Compound; Space group; Case; Functional; Remark; Result
NH4NiWSe4; P1; -; r²SCAN+rVV10 shifted to the HSE06 gap; -; "n(589 nm) at 48° from c 2.15; principal refractive index at 589 nm (43° from b) 2.39; n(589 nm) at 9° from the a axis 3.13"
MnFeGeO4; Pnma; -; r²SCAN+U+rVV10; -; "largest atomic magnetic moment 4.23 Bohr magnetons; magnetisation μ0M 0.00 T; E(lowest non-FM order) − E(FM) -23.9 meV per magnetic atom"
C13H16BF2NO3; P1; -; r²SCAN+rVV10; -; formation energy from the elements -0.47 eV atom⁻¹
CrIrF6; R-3; -; r²SCAN+U; -; "nearest-neighbour Cr–F distance 1.92 Å; nearest-neighbour Ir–F distance 2.01 Å"
Rh2AuBi2; P4/mbm; -; r2SCAN meta-GGA; -; "ratio of absorption cross-section to particle volume for a small sphere suspended in water at wavelengths of 400 to 700 nm 12 μm²/μm³; ratio of absorption cross-section to particle volume for a small sphere suspended in water at wavelengths of 700 to 1350 nm 4.7 μm²/μm³"
AgTaSe3; Cmcm; -; HSE06 hybrid DFT; -; "computed minimum vertical gap between the valence and conduction bands 0.38 eV; computed SOC-corrected band gap 0.05 eV; computed minimum direct band gap with spin-orbit coupling 0.26 eV"
Sc4Ru2LiCu; P4/nmm; 2 + 2 superlattice; r2SCAN meta-GGA; -; mean density of states in a window of roughly ±0.4 eV centred on EF 0.565 states/eV per atom
amorphous silicon boron phosphorus oxide (B/(Si+B+P) = 0.28, P/(Si+B+P) = 0.05); -; -; r²SCAN+rVV10; a learned potential made the glass; "average Born effective charge of B 2.24 e; average Born effective charge of O -1.57 e; average Born effective charge of P 3.42 e; average Born effective charge of Si 3.24 e"